DFT results

Crystal, Space group, Functional, Remark, Result
CoCu, P-6m2, DFT-PBE, -, total spin moment 1.67 μB per formula unit
ZnFeCdF6, "Cc, No. 9", DFT-r2SCAN, another spin order may be lower, magnetic moment 4.01 μB per formula unit
PbZnP8, "Cmcm, No. 63", DFT-r2SCAN, -, total spin moment 0.00 μB/formula unit
VSe2 (vanadium(IV) selenide), "Cmce, No. 64", r²SCAN+rVV10, -, magnetic moment 0.00 μB/formula unit
NaNp2F8, P-1, DFT-r2SCAN, -, net moment per formula unit 7.00 μB
VSnO4, "I4_1md, No. 109", r²SCAN+U, -, total magnetization 0.00 μB per formula unit
rutile manganous fluoride, "P4_2/mnm, No. 136", r²SCAN0, in its own antiferromagnetic order, magnetic moment 0.00 μB per formula unit
AlN (aluminium nitride), "F-43m, No. 216", DFT-r2SCAN, -, magnetic moment 0.00 μB/formula unit
Zn3MgSc2, "P-3m1, No. 164", DFT-r2SCAN, -, total magnetization 0.00 μB per formula unit
GaBiO3, "P1, No. 1", DFT-r2SCAN, -, magnetic moment per formula unit 0.00 μB
Ga2NiGd, "Cmmm, No. 65", DFT-PBE, other calculations of this phase find no net moment, total spin moment per formula unit 7.12 μB
Sr3Co2O5Br2, C2, HSE06+D3, -, magnetic moment 0.00 μB/formula unit